Within DFT (r2SCAN), NaHgBiS4 (I-4) is found to have a hole mass (harmonic mean over directions) of 0.895 m_e.

Ba2CdH6 (Fm-3m) was studied in DFT (r2SCAN), where its hole mass (harmonic mean over directions) equals 0.392 m_e.

Rb3Ag2I5 (Immm) was studied in r2SCAN+D3(BJ)-ATM, where its hole mass (harmonic mean over directions) equals 0.869 m_e.

Within MS2, K2SrCdSb2 (P-4m2) (remark: doubtful) is found to have a hole mass (harmonic mean over directions) of 0.334 m_e.

Be2Sn2P3Bi (C2) was studied in DFT (r2SCAN), where its hole mass (harmonic mean over directions) equals 0.152 m_e.

PbHgSe2 (P3m1) was studied in mTASK, where its hole mass (harmonic mean over directions) equals 0.903 m_e.

Within rev-vdW-DF2, La2Te2S (R-3m) (+3% biaxial strain in the (0001) plane, other dimensions held) is found to have a hole mass (harmonic mean over directions) of 1.574 m_e, an energy relative to the unstrained cell of 12.73 meV/atom and a mean in-plane stress, positive in tension of 1.863 GPa.

Within DFT (LDA), Mg3ZnSTe3 (R3m) is found to have a hole mass (harmonic mean over directions) of 0.322 m_e.

CsNa2VO4 (I-42m) was studied in hybrid DFT (HSE06) (remark: doubtful), where its hole mass (harmonic mean over directions) equals 2.150 m_e.

Within DFT (LDA), BeZn3S4 (P-43m) is found to have a hole mass (harmonic mean over directions) of 0.444 m_e.

Within DFT (r2SCAN), ZnBi2SnO6 (R3) is found to have a hole mass (harmonic mean over directions) of 2.177 m_e.

RbSrRhF6 (F-43m) was studied in WC (remark: doubtful), where its hole mass (harmonic mean over directions) equals 5.235 m_e.

NaLiMgZrSe4 (P2/m) was studied in DFT-PBEsol, where its hole mass (harmonic mean over directions) equals 0.415 m_e.

KO (Cmce) (+1.5% uniaxial strain along [100]) was studied in mBJ, where its hole mass (harmonic mean over directions) equals 7.569 m_e.

Within GLLB-SC, CdB2O4 (I4/m) (-3.6% uniaxial strain along [001]) is found to have a hole mass (harmonic mean over directions) of 1.607 m_e.

Within r2SCAN+D4, Ca2Zn3S4Se (I-4m2) is found to have a hole mass (harmonic mean over directions) of 1.553 m_e.

Pb3GeSn2S2Se4 (Amm2) was studied in HLE17, where its hole mass (harmonic mean over directions) equals 0.283 m_e.

Within DFT (r2SCAN), Cs3RbN6I2 (P4) (remark: doubtful) is found to have a hole mass (harmonic mean over directions) of 4.383 m_e.

Within rev-vdW-DF2, Ba4BiTeSBr (I-4m2) is found to have a hole mass (harmonic mean over directions) of 0.304 m_e.

ordered Cd0.75Zn0.25Te (Pmc21) was studied in SOGGA, where its hole mass (harmonic mean over directions) equals 0.171 m_e.

Within DFT (r2SCAN), K2CaPbI6 (Fm-3m) (on the lattice of K2CaPbBr6) is found to have a hole mass (harmonic mean over directions) of 0.842 m_e and a median energy of the optical transitions of 6.421 eV.

Within DFT (r2SCAN), BaTiTa2O8 (P-3m1) is found to have a hole mass (harmonic mean over directions) of 2.651 m_e.

Within DFT (LDA), HgZn4STe4 (Imm2) is found to have a hole mass (harmonic mean over directions) of 0.131 m_e.

Within DFT (LDA), NaAgHgGeSSe3 (P1) (remark: doubtful: the gap is so narrow that the bands may be inverted) is found to have a hole mass (harmonic mean over directions) of 0.995 m_e.

Within MVS, SiHBr3 (P63) is found to have a hole mass (harmonic mean over directions) of 2.712 m_e.

Within DFT-PBEsol, BaCaSeTe (P21/m) is found to have a hole mass (harmonic mean over directions) of 0.375 m_e.

Within DFT-PBEsol, BaMgSnSe4 (P4/nbm) is found to have a hole mass (harmonic mean over directions) of 0.661 m_e, a shear modulus (Hill average) of 12.68 GPa, a Young's modulus (Hill average) of 32.34 GPa, an elastic constant C11 of 44.97 GPa and an elastic constant C12 of 12.51 GPa.

Within DFT-PBEsol, HgP2 (Cm) (remark: doubtful: it relaxed to a cell whose proportions differ from the given one's by over 8%) is found to have a hole mass (harmonic mean over directions) of 0.343 m_e, a shear modulus (Hill average) of 15.18 GPa, a Young's modulus (Hill average) of 39.40 GPa, an elastic constant C11 of 115.1 GPa and an elastic constant C12 of 23.36 GPa.

RbInI4O12 (C2) was studied in GLLB-SC (remark: doubtful), where its hole mass (harmonic mean over directions) equals 5.327 m_e.

Within DFT-PBEsol, Lu2S2O6ClF (Pm) (remark: doubtful) is found to have a hole mass (harmonic mean over directions) of 3.675 m_e.

Within DFT-PBEsol, MgZn3S2Te2 (R3m) is found to have a hole mass (harmonic mean over directions) of 0.302 m_e, a shear modulus (Hill average) of 20.30 GPa, a Young's modulus (Hill average) of 54.11 GPa, an elastic constant C11 of 86.77 GPa and an elastic constant C12 of 35.73 GPa.

Within DFT (r2SCAN), Mg2ZnCd3O6 (P1) (remark: doubtful) is found to have a hole mass (harmonic mean over directions) of 0.718 m_e.